Rh2IrPt (R-3m) by r2SCAN -> interband ε2 (0.5 eV) 222, interband ε2 (0.75 eV) 129, interband ε2 (1 eV) 71, interband ε2 (1.25 eV) 47, interband ε2 (1.5 eV) 39, interband ε2 (2 eV) 30